Simulation summary

| Compound | Space group | System | Theory | Remark | Result |
|---|---|---|---|---|---|
| 6H-zinc(II) sulfide | - | Zn antisite on the S site, 2b site (1/3, 2/3, 0.96) | r2SCAN with HSE06 band edges | further charges may be stable | zero-phonon line energy E<sub>ZPL</sub> for capture of a hole by the defect with charge +1 1.75 eV; relaxation energy for hole capture in charge state +1 0.57 eV; average vibrational quantum for hole capture by a center of charge +1 23 meV; HR factor S, lower limit (h⁺ capture, charge state +1) 24.5; classical barrier ΔE<sub>b</sub> for non-radiative hole capture in the +1 charge state 0.60 eV; emission maximum assuming radiative hole capture by a center of charge +1 1.17 eV |
| POF | Pna2<sub>1</sub>, orthorhombic | - | PET-OMat-S+D3(BJ) (machine-learned potential) | without LO-TO splitting | highest optical phonon frequency at Γ 920 cm⁻¹ |
| BeCdSSe(11-20) slab | P3m1, trigonal | slab thickness = 17.1 Å | HISS | - | E<sub>vac</sub> − E<sub>VBM</sub> 5.84 eV |
| Zn2GeTe4 | I-42m | - | r2SCAN+rVV10 and r2SCAN | signs depend on the cell's orientation | piezoelectric charge coefficient d14 -1.6 pC/N; piezoelectric charge coefficient d36 -2.3 pC/N |